(100) tetragonal Ir4SrB4 surface (space group P42/n) by r²SCAN -> adsorption energy E_ads of O at the r2SCAN level -1.32 eV, adsorption energy E_ads of C at the r2SCAN level 2.22 eV, r2SCAN-calculated ΔΔE_ads(C − O) 3.54 eV